Simulation summary

cubic V3Ni2N (P4132, cubic) / r2SCAN / volume of the unit cell (24 atoms): 257.0 Å³
cubic RhCu6Au (Fm-3m, cubic) / r2SCAN / unit-cell volume (32 atoms): 401.9 Å³
orthorhombic Cu2FeS3 (Imm2, orthorhombic) / r2SCAN / volume of the conventional unit cell: 213.5 Å³ / number of atoms in the cell: 12 / volume per atom: 17.79 Å³
cubic Si (Ia-3, cubic) / PET-OMAD-S (machine-learned potential) / unit cell volume (16 atoms): 287.4 Å³